Calculated properties

Crystal  Symmetry  Functional  Result
Pb3MgTe2I4  P-3m1  vdW-DF3-opt2  unit cell volume (10 atoms) 368.7 Å³
HfTa3Ga4Sb4  I4mm  PBEsol  unit cell volume 459.4 Å³; number of formula units Z 2
BaSrNb4O12  P2/m  PET-OMat-S (machine-learned potential)  unit cell volume 257.0 Å³; number of atoms in the cell 18; volume per atom 14.28 Å³
Cs2RbAlCl6  Fm-3m  r2SCAN  unit cell volume (Z = 4) 1274 Å³; volume per atom 31.86 Å³
PrNiSi  I4_1md  HSE06  unit cell volume (Z = 4) 233.7 Å³
SrNiSn  C2/m  SevenNet-0 (machine-learned potential)  unit cell volume (Z = 4) 301.0 Å³
NaCaInF6  P3  SevenNet-0 (machine-learned potential)  unit cell volume (9 atoms) 109.5 Å³
TiMoN2  Amm2  PBEsol  unit cell volume 153.6 Å³; number of atoms in the cell 16
CaBi2S4  R-3m  BEEF-vdW  unit cell volume (hexagonal axes, Z = 3) 574.1 Å³
LaYIn2S6  Pmn2_1  mBEEF  unit cell volume 461.3 Å³; number of atoms in the cell 20
Y2Hf2Mo7O28  C2/c  r2SCAN  unit cell volume (156 atoms) 2613 Å³; volume per atom 16.75 Å³
NbFeAs  F-43m  revTPSS  unit cell volume 181.1 Å³; number of formula units Z 4; volume per atom 15.09 Å³
Y8P4S3  C2/m  r2SCAN  unit cell volume 698.1 Å³; number of formula units Z 2; volume per atom 23.27 Å³
rock-salt LaN  Fm-3m  LDA  unit cell volume 141.9 Å³; number of atoms in the cell 8
α-quartz GeO2  P3121  rigid-ion Morse (force field)  unit cell volume 149.6 Å³; number of formula units Z 3; volume per atom 16.62 Å³
delta-P3N5  -  r2SCAN  unit cell volume (Z = 4) 245.4 Å³